Simulation summary

MnVO4 (Cc)
functional: r²SCAN+U
ρ: 4.47 g cm⁻³
energy relative to the most stable decomposition products: 40 meV/atom

Heusler Ni2ZrIn
functional: DFT (PBE)
ρ: 8.50 g cm⁻³
cohesive energy (E_coh): 4.93 eV/atom
N(EF): 0.86 per eV per atom